Simulation summary

At the r²SCAN+rVV10 level, triclinic SrVOF5 (space group P1, #1) shows a unit cell volume of 97.76 Å³, a number of formula units Z of 1 and a volume per atom of 12.22 Å³.
At the MS2 level, AlBP2 (space group P-4m2) shows a unit cell volume (Z = 1) of 62.92 Å³.
According to DFT (PBEsol), orthorhombic RuCo2NiPtAl5 (space group Amm2, #38) has a unit cell volume (Z = 2) of 248.3 Å³.
At the rVV10 level, trigonal Nb2SnS3Se3 (space group P3m1, #156) shows a unit cell volume (9 atoms) of 202.8 Å³ and a volume per atom of 22.54 Å³.
At the vdW-DF-cx level, orthorhombic CaLaCu (space group Cmcm, #63) shows a unit cell volume (Z = 4) of 343.3 Å³.
According to r²SCAN+rVV10, monoclinic Ta2MoTe6 (space group Cm, #8) has a unit cell volume (Z = 2) of 480.2 Å³.
At the DFT (r2SCAN) level, W2NiPt (space group Pmmm) shows a unit cell volume of 57.12 Å³ and a number of atoms in the cell of 4.
At the DFT (r2SCAN) level, tetragonal PtNi2Al (space group I-4m2, #119) shows a unit-cell volume (8 atoms) of 99.21 Å³.
At the DFT (PBEsol) level, hexagonal Co5Ge3 (space group P6_3/mcm, #193) shows a unit cell volume (16 atoms) of 191.1 Å³.
According to vdW-DF3-opt2, rhombohedral ErBr3 (space group R-3, #148) has a volume of the unit cell (hexagonal axes, Z = 6) of 787.9 Å³.
At the rev-vdW-DF2 level, rhombohedral Ga2S2Se (space group R-3m, #166) shows a unit-cell volume (hexagonal axes) of 298.0 Å³ and a number of atoms in the cell of 15.
According to SCAN, rock-salt ScN (space group Fm-3m) has a volume of the conventional unit cell of 90.75 Å³ and a number of atoms in the cell of 8.
According to MACE-MPA-0 (machine-learned potential), HfTiAg10 (space group I4/mmm) has a volume of the conventional unit cell of 437.2 Å³ and a number of formula units Z of 2.
According to r²SCAN+rVV10, tetragonal In2BiSe (space group I4_1/amd, #141) has a volume of the conventional unit cell of 437.8 Å³ and a number of atoms in the cell of 16.
According to PET-MAD-S 1.6 (machine-learned potential), MgCd2Hg2Se5 (space group I-4m2) has a conventional cell volume (20 atoms) of 573.6 Å³ and a volume per atom of 28.68 Å³.
At the DFT (PBEsol) level, tetragonal Sc2O (space group I4_1/amd, #141) shows a cell volume of 181.2 Å³ and a number of atoms in the cell of 12.
According to DFT (r2SCAN), Zr2AuZn (space group P4mm) has a cell volume V (Z = 1) of 77.32 Å³.
At the DFT (LDA) level, Na3ClI2 (space group P-3m1) shows a cell volume V (6 atoms) of 162.4 Å³.
According to DFT (PBEsol), orthorhombic La4PdCu3 (space group Pmm2, #25) has a volume of the unit cell (Z = 1) of 192.1 Å³ and a volume per atom of 24.01 Å³.
According to hybrid DFT (HSE06), tetragonal LuAuAg (space group I4mm, #107) has a conventional cell volume (Z = 2) of 121.6 Å³.
According to r²SCAN+rVV10, TlCrSnS4 (space group P2/m) has a cell volume V (Z = 1) of 167.0 Å³ and a volume per atom of 23.85 Å³.
According to hybrid DFT (HSE06), In2Al3PAs4 (space group Cm) has a unit-cell volume of 487.9 Å³ and a number of formula units Z of 2.
According to DFT (PBEsol), monoclinic In2Ga4AsP3Bi2 (space group C2, #5) has a cell volume of 618.2 Å³, a number of formula units Z of 2 and a volume per atom of 25.76 Å³.
According to DFT (r2SCAN), orthorhombic TiNb11 (space group Immm, #71) has a conventional cell volume (Z = 2) of 429.7 Å³ and a volume per atom of 17.90 Å³.
At the SevenNet-l3i5 (machine-learned potential) level, PtRu6CuAl8 (space group Pmmm) shows a cell volume V (Z = 1) of 219.7 Å³ and a volume per atom of 13.73 Å³.
According to r²SCAN+U, triclinic MnFe2Sb2(PO4)5(SO4) (space group P1, #1) has a unit cell volume of 443.4 Å³, a number of atoms in the cell of 35 and a volume per atom of 12.67 Å³.
According to SCAN+rVV10, MgSiF6 (space group Fm-3m) has a conventional cell volume (Z = 4) of 383.8 Å³.
According to DFT (PBEsol), monoclinic Ti2WNiSi4 (space group Pm, #6) has a unit cell volume (Z = 1) of 109.3 Å³.
According to SevenNet-l3i5+D3(BJ) (machine-learned potential), rhombohedral In2PbZrO6 (space group R3, #146) has a cell volume V (hexagonal axes, Z = 3) of 422.4 Å³.
According to DFT (r2SCAN), monoclinic Ba3Sn2N2 (space group P2_1/m, #11) has a unit cell volume (Z = 2) of 409.1 Å³.
According to DFT (PBE), Eu2Nb5O9 (space group P4/mmm) has a unit cell volume (Z = 1) of 209.9 Å³ and a volume per atom of 13.12 Å³.
According to DFT (r2SCAN), rhombohedral TiV4O12 (space group R-3, #148) has a volume of the unit cell (hexagonal axes, Z = 6) of 1579 Å³.